Simulation summary

A15 Nb<sub>3</sub>Ge, dilute solid solution of tantalum by r2SCAN (remark: it replaces Ge) → heat of solution at saturation -0.96 eV, change of volume 4.1 Å³ per solute atom
Y<sub>4</sub>PTe<sub>2</sub>Se (space group P2/m) by r2SCAN+rVV10 → elastic constant (C11) 132 GPa, elastic constant (C12) 38.1 GPa, elastic constant (C13) 53.6 GPa, elastic constant (C22) 136 GPa, elastic constant (C23) 54.2 GPa, elastic constant (C33) 123 GPa
CaAgSb (space group P6<sub>3</sub>/mmc), 121Sb Mössbauer effect by r2SCAN+rVV10 → isomer shift against InSb (Sb) 1.81 mm/s, quadrupole coupling (Sb) 5.45 mm/s, field gradient Vzz (Sb) -12.4 ×10²¹ V/m², field gradient's asymmetry (Sb) 0.00
YFeSb2 (space group P4/nmm) by r2SCAN → field gradient Vzz (Y) -0.63 ×10²¹ V/m², field gradient's asymmetry (Y) 0.00
Ba₂Pt₆ZnB (space group No. 166) by r2SCAN (remark: metallic, and in good metals electrons carry most of the heat) → bulk over shear modulus 5.20, longitudinal sound speed 2.92 km/s, transverse sound speed 1.14 km/s, mean sound speed 1.29 km/s, Debye temperature 143 K, minimum lattice thermal conductivity 0.40 W/(m K)
Fe4CoNi (space group P2/m) by HSE12s → magnetic moment 2.74 μB per atom
V<sub>5</sub>Cr<sub>4</sub>Ni (space group P4/mmm) by r2SCAN → permittivity at 633 nm (ε1) 14, permittivity at 633 nm (ε2) 23
Pr5Si2O8(SeO3)3F (space group P-1), S on F's site by r2SCAN with HSE06 band edges (remark: further charges may be stable) → unpaired electrons (charge +3) 0.00, unpaired electrons (charge +2) 1, unpaired electrons (charge +1) 0.00, unpaired electrons (charge -1) 0.00
TlAu(IO<sub>3</sub>)<sub>4</sub> (space group C2) by r2SCAN → nearest neighbours (I–O) 1.80 Å, nearest neighbours (Au–O) 1.98 Å, nearest neighbours (Tl–O) 2.81 Å
SrLaN<sub>4</sub> (space group C2) by PBEsol → lowest optical phonon at the zone centre (negative if imaginary) 115.5 cm⁻¹, electron-phonon coupling constant λ 0.385, electrons' mean free path at 300 K 6.465 nm
Cu(O2)F (space group C2221) by r2SCAN+rVV10 → elastic constant (C11) 61.0 GPa, elastic constant (C12) 25.8 GPa, elastic constant (C13) 62.2 GPa, elastic constant (C22) 316 GPa, elastic constant (C23) 68.3 GPa, elastic constant (C33) 135 GPa
Rb<sub>3</sub>Au<sub>7</sub> (space group Cmmm), electron carriers by HSE06 + SOC → Seebeck coefficient at 900 K (doping 1e+18 per cm³) -2 μV/K, Seebeck coefficient at 900 K (doping 1e+19 per cm³) -2 μV/K, Seebeck coefficient at 900 K (doping 1e+20 per cm³) -2 μV/K, Seebeck coefficient at 900 K (doping 1e+21 per cm³) 1 μV/K